Simulation summary

According to r2SCAN+rVV10 shifted to the HSE06 gap, monoclinic K2NbBr4F2 (C2/m, #12) has a 589 nm refractive index along an indicatrix axis inclined at 8° to a of 1.71, a refractive index for 589 nm light polarised parallel to the b-axis of 1.89 and a refractive index n for 589 nm light polarised almost normal to the a–b plane of 1.90.